With r2SCAN meta-GGA, we obtain for intermetallic NiAl (Pmmn, #59) a unit cell volume of 142.3 Å³ and a number of formula units Z of 6. Calculations on the iron nickel beryllium silicide FeNiBeSi (F-43m, #216) with r2SCAN meta-GGA yield a cell volume (16 atoms) of 155.5 Å³. With HSE06 hybrid DFT, we obtain for intermetallic Cu3Sc (I4/mmm, #139) a volume of the conventional unit cell (8 atoms) of 115.2 Å³. Calculations on Cd6S3Se2Te (Cm, #8) with PET-OMat-S (machine-learned potential) yield a cell volume V of 695.6 Å³ and a number of formula units Z of 2. Calculations on TaNb5Ru2 (I4/mmm) with PET-OMat-S (machine-learned potential) yield a conventional cell volume of 274.9 Å³ and a number of formula units Z of 2. With r2SCAN meta-GGA, we obtain for Mn6Zn2CN (P4/mmm, #123) a unit cell volume of 125.3 Å³, a number of formula units Z of 1 and a volume per atom of 12.53 Å³. Calculations on the thallium tin chloride TlSn2Cl6 (C2/m, #12) with r2SCAN+rVV10 yield a volume of the unit cell of 555.7 Å³, a number of formula units Z of 2 and a volume per atom of 30.87 Å³. With LAK, we obtain for intermetallic Mn2AlZn (P4/mmm, #123) a cell volume (Z = 1) of 60.88 Å³. Calculations on AlB2-type TiB2 (P6/mmm, #191) with r2SCAN-L yield a unit cell volume (3 atoms) of 25.56 Å³. Calculations on the titanium indium oxide Ti3InO (Imma, #74) with r2SCAN meta-GGA yield a volume of the conventional unit cell (Z = 4) of 299.4 Å³. Calculations on Zr2MoTc3 (P63/mmc) with DFT (PBE) yield a unit-cell volume of 210.0 Å³ and a number of formula units Z of 2. Calculations on VPO5 (P4/nmm, #129) with PET-OMAD-S+D3(BJ) (machine-learned potential) yield a unit cell volume (Z = 2) of 158.2 Å³. Calculations on BaZnGeSe4 (Ama2) with r2SCAN meta-GGA yield a cell volume V (28 atoms) of 821.5 Å³. Calculations on LaSbS4 (I4_1/a, #88) with HSE06 hybrid DFT yield a unit cell volume of 603.4 Å³ and a number of formula units Z of 4. Calculations on LuAlSi2O7 (C2, #5) with r2SCAN meta-GGA yield a cell volume V of 237.0 Å³ and a number of formula units Z of 2. Calculations on Ga2PSb (F-43m, #216) with r2SCAN meta-GGA yield a unit-cell volume of 1564 Å³ and a number of formula units Z of 16. Calculations on La2CdMnO6 (R-3) with PBE+U yield a conventional cell volume (hexagonal axes) of 402.6 Å³, a number of atoms in the cell of 30 and a volume per atom of 13.42 Å³. With DFT-LDA, we obtain for MgZnPb (P63/mmc) a conventional cell volume of 126.0 Å³ and a number of atoms in the cell of 6. With r2SCAN+rVV10, we obtain for the potassium lanthanum neptunium selenide K4La3NpSe8 (R-3m, #166) a conventional cell volume (hexagonal axes) of 1509 Å³ and a number of formula units Z of 3. With r2SCAN meta-GGA, we obtain for intermetallic TiTaAl6 (P4/mmm, #123) a unit cell volume (8 atoms) of 125.2 Å³ and a volume per atom of 15.65 Å³. With MACE-MPA-0 (machine-learned potential), we obtain for GeSc2Te4 (I-4m2) a unit cell volume of 414.7 Å³, a number of atoms in the cell of 14 and a volume per atom of 29.62 Å³. Calculations on the zinc molybdenum oxide ZnMoO4 (P2/c, #13) with r2SCAN+rVV10 yield a unit cell volume (12 atoms) of 129.2 Å³. With r2SCAN meta-GGA, we obtain for Ni43Au14Al2 (P-3) a unit-cell volume (59 atoms) of 729.2 Å³. With MACE-MPA-0 (machine-learned potential), we obtain for Zr4Si4Te2SeS (Imm2, #44) a cell volume V of 501.5 Å³, a number of formula units Z of 2 and a volume per atom of 20.90 Å³.